Crystal  Symmetry  System  Functional  Remark  Result
substitutional As on the Si site at the type-B CoSi2/Si(111) interface  -  areal density 1.95 × 10¹⁴ cm⁻²  HSE06  the contact is strongly strained; an idealized interface; the same calculation in r2SCAN failed its lab check  impurity energy at the interface relative to the Si interior -0.83 eV; E_seg (relative to bulk CoSi2) -0.81 eV; partitioning energy (bulk CoSi2 minus bulk Si) -0.02 eV
rhombohedral Pu7GeCl12  R-3  -  r²SCAN+U  -  magnetization 0.70 T; spin polarization P at the Fermi energy 100 %
PmS2  P21/c  -  HSE06  -  lattice contribution to the a-axis thermal conductivity at room temperature (HSE06 + BTE) 2.77 W m⁻¹ K⁻¹; κ_ph,b (300 K, HSE06 BTE) 3.11 W m⁻¹ K⁻¹; lattice thermal conductivity along the c axis at room temperature (BTE, HSE06) 2.97 W m⁻¹ K⁻¹; phonon mean free path at 50% cumulative lattice thermal conductivity at room temperature (BTE, HSE06) 19.0 nm; κ_L,avg (300 K, isotopically pure, BTE, HSE06) 2.96 W m⁻¹ K⁻¹; proportion of heat-carrying phonon scattering due to 4-phonon interactions at room temperature (Peierls-Boltzmann equation, HSE06 hybrid functional) 5.4 %
orthorhombic Ti-Cu-Al compound TiCu2Al3  Cmmm  -  r²SCAN  -  real part of the relative permittivity at 633 nm 4.4; optical dielectric constant (imaginary part, 633 nm) 19
monoclinic Sc6GaP2Se3  C2/m  -  r²SCAN  -  average Bader volume of Sc 11.2 Å^3; average Bader volume of Ga 29.2 Å^3; average Bader volume of P 27.9 Å^3; average Bader volume of Se 29.2 Å^3
cubic GaSb(110) grown on monoclinic HfSe3(001)  -  -  r²SCAN+rVV10 with HSE06 band edges  -  hole barrier from GaSb into HfSe3 1.07 eV; electron barrier from HfSe3 into GaSb 0.860 eV
Hf2SnO6  Pbcn  -  derived from HSE06, and from the study of self-trapping (r²SCAN, with the carrier's self-interaction removed), with any spin-orbit correction  -  theoretical band gap (including any spin-orbit correction) minus the self-trapped electron level depth 3.53 eV
zircon-type HfSiO4  -  (Al_{Si}–F_{O}) defect complex  r²SCAN  Al_Si–F_O(-2) has rearranged away from the named sites; the host may rearrange around Al_Si–F_O(-2)  (2−/0) defect level above the top of the valence band 5.57 eV
Ba2Pd6AgGe  C2/m  -  r²SCAN  -  worst-axis ρ_0λ 34.8 ×10⁻¹⁶ Ω m²
CuCdAlS3  Cm  -  an optimally tuned hybrid with spin-orbit coupling  -  theoretical E_g 2.36 eV
cubic barium yttrium tantalum oxide Ba2YTaO6  Fm-3m  V_{O}  HSE06  further charges may be stable; The perfect crystal gains by a distortion that a defect or a carrier set off in another calculation, so it is probably unstable at 0 K, and these numbers are for the undistorted form  (1+/2+) defect level above the top of the valence band 3.35 eV; (1+/2+) defect level below the bottom of the conduction band 1.61 eV; (0/1+) defect level above the top of the valence band 4.16 eV; (0/1+) defect level below the bottom of the conduction band 0.80 eV
Sc4PCl6  Pbam  -  r²SCAN+rVV10  -  formation energy from the elements -2.25 eV/atom